Task: estimate the r²SCAN result for Al2Ga2As3Sb in No. 42.
Answer: unit cell volume 777.8 Å³ and number of formula units Z 4

Task: estimate the HSE06 result for CoW6Ta in No. 123.
Answer: unit cell volume (8 atoms) 125.5 Å³

Task: estimate the HSE06+D3 result for Bi2S2BrCl in No. 25.
Answer: conventional cell volume 180.5 Å³, number of formula units Z 1 and volume per atom 30.08 Å³

Task: estimate the r²SCAN result for Ac2SbO2 in Cmce.
Answer: volume of the unit cell (40 atoms) 1038 Å³

Q: What does r²SCAN give for Pt8CoMo2 in No. 12?
A: The unit-cell volume (22 atoms) is 329.6 Å³.

Q: What does EAM (force field) give for Co3Cu4Pt in P3m1?
A: The volume of the unit cell is 94.28 Å³ and the number of formula units Z is 1.

Task: estimate the vdW-DF-cx result for TaSeO3F3 in No. 148.
Answer: unit cell volume (hexagonal axes, 48 atoms) 718.6 Å³

Q: What does PET-OMat-S (machine-learned potential) give for IrCoRuSi6 in No. 107?
A: The unit cell volume (Z = 2) is 262.5 Å³ and the volume per atom is 14.59 Å³.

Q: What does r2SCAN+rVV10 give for CrNaSe2 in No. 166?
A: The unit cell volume (hexagonal axes, Z = 3) is 244.7 Å³.

Task: estimate the r2SCAN+U result for Cr2ScAgO7 in No. 5.
Answer: volume of the unit cell (22 atoms) 295.7 Å³

Q: What does r²SCAN give for Ru8RhSr7F48 in No. 1?
A: The unit-cell volume (64 atoms) is 851.8 Å³.

Q: What does HSE06 give for Nb3Pd2 in I4/mmm?
A: The conventional cell volume is 163.7 Å³ and the number of atoms in the cell is 10.